Calculated properties

Sn₂AgLi₂ (I4₁/amd) was studied in r2SCAN, where its superconducting temperature at other mu star (0.10) equals 0.00 K and its superconducting temperature at other mu star (0.16) equals 0.00 K.
Within r2SCAN, AlNb₆Te (Pm-3) is found to have a superconducting temperature at other mu star (0.10) of 27 K and a superconducting temperature at other mu star (0.16) of 21 K.
Within r2SCAN, Bi₂CoHf₆ (P-62m) is found to have a superconducting temperature at other mu star (0.10) of 1.8 K and a superconducting temperature at other mu star (0.16) of 0.67 K.
Within r2SCAN, CaMg2Au (Cmcm) is found to have a superconducting temperature at other mu star (0.10) of 0.00 K and a superconducting temperature at other mu star (0.16) of 0.00 K.
Within r2SCAN, Hf₃N (P6₃22) is found to have a superconducting temperature at other mu star (0.10) of 0.00 K and a superconducting temperature at other mu star (0.16) of 0.00 K.
Cu3Si (Imm2) was studied in r2SCAN, where its superconducting temperature at other mu star (0.10) equals 0.00 K and its superconducting temperature at other mu star (0.16) equals 0.00 K.
tetragonal CuZr₂ was studied in r2SCAN, where its superconducting temperature at other mu star (0.10) equals 1.0 K and its superconducting temperature at other mu star (0.16) equals 0.29 K.
Within r2SCAN, B2 ZnYb is found to have a superconducting temperature at other mu star (0.10) of 0.00 K and a superconducting temperature at other mu star (0.16) of 0.00 K.
Al₆AuSr (P4/mmm) was studied in PBEsol with spin–orbit coupling, where its superconducting temperature at other mu star (0.10) equals 0.00 K and its superconducting temperature at other mu star (0.16) equals 0.00 K.